We ran r2SCAN on Ca2In3Si2 (C2/m, monoclinic) and found that its principal EFG component Vzz at the Ca site is 0.85 ×10²¹ V/m², its ηQ(Ca) is 0.57, its magnitude of CQ(Ca) is 0.838 MHz, its highest-frequency Ca NQR line is 0.173 MHz, its principal EFG component Vzz at the Si site is -1.75 ×10²¹ V/m² and its ηQ(Si) is 0.83.
When BaZnBiAs (I4/mmm) is calculated with r2SCAN+rVV10, the principal EFG component Vzz at the As site is -4.49 ×10²¹ V/m², the ηQ(As) is 0.00, the magnitude of CQ(As) is 33.7 MHz and the highest-frequency As NQR line is 16.9 MHz.
We ran r2SCAN+rVV10 on C18H20Cu2I2N2O4S2 (P-1) and found that its principal EFG component Vzz at the N site is -6.62 ×10²¹ V/m², its ηQ(N) is 0.12, its magnitude of CQ(N) is 3.27 MHz, its highest-frequency N NQR line is 2.55 MHz, its principal EFG component Vzz at the Cu site is -3.77 ×10²¹ V/m² and its ηQ(Cu) is 0.41.
When ordered RaSe0.8S0.2 (Immm, orthorhombic) is calculated with r2SCAN+rVV10, the principal EFG component Vzz at the S site is 0.57 ×10²¹ V/m², the ηQ(S) is 0.78, the magnitude of CQ(S) is 0.963 MHz and the highest-frequency S NQR line is 0.528 MHz.
We ran r2SCAN on FeKRhSe3 (P-1, triclinic) and found that its principal EFG component Vzz at the Rh site is 1.09 ×10²¹ V/m² and its ηQ(Rh) is 0.47.
We ran r2SCAN+U on CrVO4-type titanium(III) phosphate and found that its principal EFG component Vzz at the Ti site is -4.54 ×10²¹ V/m², its ηQ(Ti) is 0.54, its magnitude of CQ(Ti) is 27.1 MHz, its highest-frequency Ti NQR line is 5.64 MHz, its principal EFG component Vzz at the P site is 0.59 ×10²¹ V/m² and its ηQ(P) is 0.99.
When BrEuO2Sb (Cmcm, orthorhombic) is calculated with r2SCAN, the principal EFG component Vzz at the Br site is 0.55 ×10²¹ V/m², the ηQ(Br) is 0.14, the magnitude of CQ(Br) is 4.11 MHz and the highest-frequency Br NQR line is 2.06 MHz.
When Bi6CaO20V4 (P-1, triclinic) is calculated with r2SCAN, the principal EFG component Vzz at the Ca site is 2.77 ×10²¹ V/m², the ηQ(Ca) is 0.94, the magnitude of CQ(Ca) is 2.73 MHz and the highest-frequency Ca NQR line is 0.530 MHz.
We ran r2SCAN+rVV10 on BiCaCl6Tl (P-31c, trigonal) and found that its principal EFG component Vzz at the Bi site is 1.90 ×10²¹ V/m², its ηQ(Bi) is 0.00, its magnitude of CQ(Bi) is 19.4 MHz, its highest-frequency Bi NQR line is 3.24 MHz, its principal EFG component Vzz at the Cl site is 8.27 ×10²¹ V/m² and its ηQ(Cl) is 0.54.
We ran r2SCAN on AgAuFePd (P4mm, tetragonal) and found that its principal EFG component Vzz at the Fe site is 5.13 ×10²¹ V/m², its ηQ(Fe) is 0.00, its principal EFG component Vzz at the Pd site is 4.19 ×10²¹ V/m², its ηQ(Pd) is 0.00, its magnitude of CQ(Pd) is 66.8 MHz and its highest-frequency Pd NQR line is 20.0 MHz.
When Tl2Sr2USe6 (C2/m) is calculated with r2SCAN+rVV10, the principal EFG component Vzz at the Tl site is -4.44 ×10²¹ V/m², the ηQ(Tl) is 0.09, the principal EFG component Vzz at the Sr site is 2.46 ×10²¹ V/m², the ηQ(Sr) is 0.05, the magnitude of CQ(Sr) is 18.1 MHz and the highest-frequency Sr NQR line is 3.02 MHz.
We ran r2SCAN on CrSiV6 (Pm-3, cubic) and found that its principal EFG component Vzz at the V site is -4.28 ×10²¹ V/m², its ηQ(V) is 0.86, its magnitude of CQ(V) is 5.39 MHz, its highest-frequency V NQR line is 1.06 MHz, its principal EFG component Vzz at the Cr site is 0.00 ×10²¹ V/m² and its principal EFG component Vzz at the Si site is 0.00 ×10²¹ V/m².
When LaCo2Ni3 (Pmma) is calculated with r2SCAN, the principal EFG component Vzz at the La site is 5.75 ×10²¹ V/m², the ηQ(La) is 0.12, the magnitude of CQ(La) is 28.6 MHz, the highest-frequency La NQR line is 6.13 MHz, the principal EFG component Vzz at the Co site is -4.92 ×10²¹ V/m² and the ηQ(Co) is 0.56.
We ran r2SCAN+rVV10 on BaCdSb2Yb (Cmc2_1, orthorhombic) and found that its principal EFG component Vzz at the Ba site is -2.54 ×10²¹ V/m², its ηQ(Ba) is 0.80, its magnitude of CQ(Ba) is 14.5 MHz, its highest-frequency Ba NQR line is 7.98 MHz, its principal EFG component Vzz at the Cd site is 5.47 ×10²¹ V/m² and its ηQ(Cd) is 0.65.
We ran r2SCAN on O12PbRh2Se4 (P1, triclinic) and found that its principal EFG component Vzz at the Pb site is 15.8 ×10²¹ V/m² and its ηQ(Pb) is 0.26.
When NiPtSr2 (R3m, rhombohedral) is calculated with r2SCAN+rVV10, the principal EFG component Vzz at the Ni site is -4.19 ×10²¹ V/m², the ηQ(Ni) is 0.00, the magnitude of CQ(Ni) is 16.4 MHz and the highest-frequency Ni NQR line is 8.20 MHz.